Calculations on inverse Heusler GaMnFe2 with r2SCAN + spin-orbit coupling yield an orbital moment per Mn atom (M ∥ a) of 0.008 Bohr magnetons.
Calculations on Ga3Ni12Hf (space group P4/mmm, tetragonal) with r2SCAN + spin-orbit coupling yield an orbital moment of Hf for c-axis magnetisation of -0.002 Bohr magnetons and an orbital moment per Hf atom (M ∥ a) of -0.002 Bohr magnetons.